DFT results

usovite-type Ba2CaCoFe2F14 was studied in HSE06, where its magnitude of the largest Fe magnetic moment within atomic spheres equals 4.09 Bohr magnetons, its magnitude of the largest Co magnetic moment within atomic spheres equals 2.62 Bohr magnetons and its magnitude of the largest F magnetic moment within atomic spheres equals 0.10 Bohr magnetons.
the BiOCl monolayer/Pt(111) interface was studied in r²SCAN+rVV10, where its unrelaxed work of separation W_sep equals 0.460 J/m², its equilibrium interlayer distance d_eq equals 2.94 Å, its contact work function equals 5.87 eV and its sheet-induced vacuum level shift equals -0.661 eV.
Within r2SCAN, TaPt2 (Immm) is found to have a density of states within about 0.2 eV of the Fermi energy of 0.498 states/eV per atom and an average electron speed at the Fermi level of 6.336 10⁵ m/s.
Fm-3m NbN(100) on R-3m CuGaO2(01-12) was studied in r²SCAN+rVV10 (remark: this method failed a lab check: work of separation), where its work of separation W_sep equals 2.01 J/m².
Within r²SCAN with HSE06 band edges, C on N's site in MgSnN2 (Pna21) (site 4a at 0.08 0.62 0.38) is found to have an E_ZPL (hole capture, initial charge -1) of 1.65 eV, a lattice relaxation energy for hole capture by the -1 charge state of 0.43 eV, an average phonon energy for hole capture in charge state -1 of 53 meV, a S (Huang–Rhys, lower bound) for h⁺ capture at q = -1 of 8.2 and a photoluminescence peak energy for radiative recombination of a valence-band hole with the defect in charge state -1 of 1.22 eV.
Within RPA+ on HSE06's orbitals, Ta migration by the interstitial mechanism in ZnS (zinc-blende, charge +4, unpaired electrons: 1) (remark: In r2SCAN a form with the displaced host atom further from the guest, or the host further rearranged, lies up to 0.2 eV below the lowest compact form; r2SCAN's value in the smaller cell, where this and the later corrections are taken, differs from the larger cell's by 0.21 eV; this method missed its lab check) is found to have a ΔE_m for three-dimensional migration of 1.01 eV.
FeNi9Ga2 intermetallic (#123) was studied in r2SCAN, where its L* value equals 86, its color coordinate a* equals -1, its b* value equals 4 and its chroma (C*_ab) equals 4.
Hole-type charge carriers in RbAuCl4 (rubidium gold chloride) (#15) was studied in r²SCAN + SOC (remark: The holes are so heavy that they may hop rather than move in bands, which the calculation assumes), where its (S²σ/τ)_max at T = 300 K equals 10 ×10¹⁰ W/(m K² s), its (S²σ/τ)_max at T = 600 K equals 14 ×10¹⁰ W/(m K² s) and its (S²σ/τ)_max at T = 900 K equals 14 ×10¹⁰ W/(m K² s).
Within r²SCAN+rVV10, InUS4 (indium uranium sulfide) (#10) is found to have an energy above hull (E_hull) of 98 meV atom⁻¹, an E_coh per atom of 4.64 eV/atom, a volumetric mass density of 5.36 g/cm3 and a formation energy E_f calculated with spin–orbit coupling (SOC) of -1.162 eV/atom.
Ca2MnSnCl8 (calcium manganese tin chloride) (#10) was studied in r²SCAN+U+rVV10, where its Mn quadrupolar coupling constant C_Q (absolute value) equals 9.36 MHz, its highest nuclear quadrupole resonance frequency of manganese equals 2.68 MHz, its tin electric field gradient (V_zz) equals 3.44 ×10²¹ V/m² and its asymmetry parameter of the electric field gradient at Sn equals 0.36.
Within r2SCAN, TaNi8Rh6 (P-1) is found to have an absolute local spin moment on Ta including SOC of 0.17 Bohr magnetons, an absolute local spin moment on Rh including SOC of 0.55 Bohr magnetons and a total spin magnetization with SOC of 8.64 μB per formula unit.
MgNi2Pb intermetallic (#225) was studied in r2SCAN, where its volume per atom equals 15.1 Å³/atom.
Within r²SCAN+rVV10, Ti4SnTe8 (titanium tin telluride) (#216) is found to have a ΔE_f of -0.72 eV/atom.
Within r2SCAN, KPd3Tl2 (P6/mmm) is found to have a bulk elastic modulus of 73 GPa.
KAlSe2 (potassium aluminum selenide) (#140) ((001) in-plane biaxial strain of +2.4%, no out-of-plane cell relaxation) was studied in PBEsol, where its energy at which optical absorption first reaches 10 per micrometre equals 3.680 eV, its power reflection coefficient at 589 nm equals 18.81 %, its RI at 589 nm equals 2.531, its imaginary refractive index (589 nm) equals 0.000, its RI at 193 nm equals 1.927 and its imaginary refractive index (193 nm) equals 2.015.
Within r2SCAN, the 119Sn Mössbauer spectrum of Ce3Ag4Sn4 intermetallic (#71) is found to have an average Mössbauer isomer shift (IS) referenced to CaSnO3 or SnO2 of 1.80 mm/s.
Rb2LiCrS4 (Fddd) was studied in r²SCAN+rVV10, where its volume per atom equals 26.3 Å³/atom.
Within r2SCAN, SrHfSnS5 (strontium hafnium tin sulfide) (#19) is found to have a volumetric mass density of 4.43 g/cm3, a decomposition energy (negative if stable) of 53 meV atom⁻¹ and an E_coh per atom of 4.72 eV/atom.
Lu2Sn2O7 (lutetium tin oxide) (#227) was studied in r2SCAN, where its bulk elastic modulus equals 192 GPa.
Mn3AsCl2Br (#6) was studied in r2SCAN, where its largest atomic spin magnetic moment equals 4.454 Bohr magnetons.
Within r2SCAN, a Pb-on-Mg substitution in MgLaCuGa2 intermetallic (#119) (sublattice concentration 1/5) is found to have a ΔE_sub of 0.06 eV.
Within r²SCAN+rVV10, K2NaPaTe4 (potassium sodium protactinium telluride) (#10) is found to have a mean Bader atomic volume of potassium of 22.7 Å^3, a mean Bader atomic volume of sodium of 10.0 Å^3, a mean Bader atomic volume of protactinium of 22.6 Å^3 and a mean Bader atomic volume of tellurium of 52.1 Å^3.
An As-on-Ge substitution in Ge(SeO3)2 (#205) was studied in r²SCAN with HSE06 band edges, where its PL band width W(300 K) for hole capture by the -1 state equals 0.69 eV.
Within r2SCAN, BaPtIn intermetallic (#198) is found to have a barium electric field gradient (V_zz) of 1.99 ×10²¹ V/m², an asymmetry parameter of the electric field gradient at Ba of 0.00, a Ba quadrupolar coupling constant C_Q (absolute value) of 11.3 MHz, a highest nuclear quadrupole resonance frequency of barium of 5.67 MHz, an indium electric field gradient (V_zz) of 20.8 ×10²¹ V/m² and an asymmetry parameter of the electric field gradient at In of 0.00.
Within r2SCAN, Er2Mg2Ru (I4/mmm) (remark: without LO-TO splitting) is found to have a top zone-centre optical mode of 235 1/cm.
The (211) facet of BeAl2O4 (beryllium aluminum oxide) (#62) was studied in r2SCAN (remark: may be polar), where its E_surf equals 2.29 J/m².
K3Cr11S18 (potassium chromium sulfide) (#12) was studied in r2SCAN, where its electron density-of-states effective mass equals 3.5 m₀, its effective density of states at the conduction band edge at 300 K equals 1.7e+20 cm⁻³, its spacing of the two lowest conduction bands in the spin channel of the CBM equals 0.00 eV, its m_h* equals 9.2 m₀, its valence-band density-of-states effective mass equals 6.4 m₀ and its valence-band effective DOS at 300 K equals 4e+20 cm⁻³.
MnPdPt2 intermetallic (#139) was studied in r2SCAN, where its spectral reflectance R(λ) at 450 nm equals 65 %, its spectral reflectance R(λ) at 550 nm equals 65 %, its spectral reflectance R(λ) at 633 nm equals 67 % and its spectral reflectance R(λ) at 650 nm equals 66 %.
Within HSE06, Cs2GaTiBr6 (Immm) is found to have a magnitude of the largest Ti magnetic moment within atomic spheres of 0.88 Bohr magnetons.
Cs2ReF6 (cesium rhenium fluoride) (#225) was studied in r2SCAN, where its absolute local spin moment on Re including SOC equals 1.44 Bohr magnetons.
Be on B's site next to interstitial H in BN (F-43m) was studied in HSE06 (remark: shallow levels aren't counted), where its upper limit of the stable charge-state range equals 0 e and its lowest charge at which the defect is stable equals -2 e.
Within r2SCAN, the 4H-SiC(000-1)/Mg3La interface is found to have a γ_int of 1.06 J/m².